CoSc/amorphous Al₂O₃ gate stack
functional: r²SCAN with HSE06 band edges
remark: a learned potential made the glass; doubtful
barrier height Φ_Bp: 4.91 eV

ScAu in Pm3̄m, (111) surface, terminated by Sc over Au
functional: r2SCAN meta-GGA
workfunction: 2.8 eV

SmNbN2 in Pnma, (102) surface
functional: r2SCAN meta-GGA
workfunction: 2.2 eV

Sr₆Cu(CN₂)₂N₃ in P2₁/c
functional: r2SCAN meta-GGA
electron effective mass m* parallel to the reciprocal axis a*: 0.59 m0
effective electron mass in the b direction: 0.99 m0
electron effective mass along the c axis: 4.2 m0